{"compound": "Zr3Ti3Ge2Si", "space_group": "P-62m", "method": "PBEsol+DMFT", "Sommerfeld parameter γ [mJ/(mol K²)]": 13.608}
{"compound": "hexagonal TiRuAl2", "space_group": "No. 187", "method": "PBEsol+DMFT", "Sommerfeld parameter γ [mJ/(mol K²)]": 5.920}
{"compound": "tetragonal HfFeGe (100)", "space_group": "No. 139", "system": "thickness t = 3.7 Å", "method": "PBEsol+DMFT", "Sommerfeld parameter γ [mJ/(mol K²)]": 24.213}
{"compound": "HfTaNi4Si4", "space_group": "Cmmm", "system": "at 10 GPa", "method": "PBEsol+DMFT", "Sommerfeld parameter γ [mJ/(mol K²)]": 10.37}
{"compound": "tetragonal YTi2N3", "space_group": "No. 139", "system": "at the lattice parameters of YZr2N3", "method": "PBEsol+DMFT", "Sommerfeld parameter γ [mJ/(mol K²)]": 7.938}
{"compound": "tetragonal Hf4RhIn", "space_group": "No. 123", "method": "PBEsol+DMFT", "Sommerfeld parameter γ [mJ/(mol K²)]": 10.584}
{"compound": "orthorhombic CuCo", "space_group": "No. 51", "method": "PBEsol+DMFT", "Sommerfeld parameter γ [mJ/(mol K²)]": 36.96}
{"compound": "RhAg5", "space_group": "P4/mmm", "method": "PBEsol+DMFT", "Sommerfeld parameter γ [mJ/(mol K²)]": 15.960}